{"compound": "AuZrPO5", "space_group": "C2/c", "method": "SevenNet-l3i5 (machine-learned potential)", "volume of the conventional unit cell (Z = 4) [Å³]": 459.2, "volume per atom [Å³]": 14.35}
{"compound": "WHfSi2O8", "space_group": "Pm", "method": "PBE", "volume of the conventional unit cell (12 atoms) [Å³]": 119.8}
{"compound": "SiGeN2O", "space_group": "P21", "method": "r²SCAN", "volume of the conventional unit cell [Å³]": 128.0, "number of atoms in the cell": 10}
{"compound": "Te", "space_group": "P3121", "method": "PET-MAD-S 1.6+D3(BJ) (machine-learned potential)", "volume of the unit cell [Å³]": 104.7, "number of atoms in the cell": 3}
{"compound": "Rb2CaMgSb2", "space_group": "P-4m2", "method": "vdW-DF3-opt2", "unit cell volume (6 atoms) [Å³]": 217.4}
{"compound": "NbMnPd2", "space_group": "P4/mmm", "method": "r²SCAN", "cell volume V (Z = 1) [Å³]": 60.80}
{"compound": "Zn6GaAl3O12", "space_group": "Cm", "method": "r²SCAN", "unit cell volume [Å³]": 469.2, "number of atoms in the cell": 44}
{"compound": "Ag7Au2", "space_group": "I4/mmm", "method": "PET-OMat-S (machine-learned potential)", "unit-cell volume (Z = 2) [Å³]": 321.0}
{"compound": "Ag2Co5Cu", "space_group": "Cmmm", "method": "PBEsol", "unit-cell volume [Å³]": 193.8, "number of formula units Z": 2}
{"compound": "D022 NbPd3", "space_group": "I4/mmm", "method": "SCAN", "unit cell volume (Z = 2) [Å³]": 120.8, "volume per atom [Å³]": 15.10}
{"compound": "NbMo3Se8", "space_group": "P-6m2", "method": "GFN1-xTB (tight binding)", "remark": "doubtful: it relaxed to a cell whose proportions differ from the given one's by over 8%", "volume of the conventional unit cell [Å³]": 232.7, "number of formula units Z": 1}
{"compound": "NaCuSe", "space_group": "P63/mmc", "method": "PBE0-1/3", "volume of the unit cell (Z = 2) [Å³]": 120.7, "volume per atom [Å³]": 20.11}